Calculated properties

We ran r²SCAN on KLiBe2H6 [C2, #5] and found that its density is 1.06 g/cm³, its energy above competing phases is -6 meV/atom and its cohesive energy is 2.69 eV/atom.